CuCNTe (R3m) was studied in PET-OMat-S+D3(BJ) (machine-learned potential), where its atomic volume equals 23 Å³ per atom. Within r2SCAN, Mg2 Pd2 Y1 (I4/mmm) is found to have an atomic volume of 20 Å³ per atom. Within rev-vdW-DF2, ordered Zr0.5Ti0.5Te0.25SeS0.75 (Pm) is found to have an atomic volume of 23 Å³ per atom. C3H3IN2O3 (P21/m) was studied in r2SCAN+D3(BJ), where its atomic volume equals 13 Å³ per atom.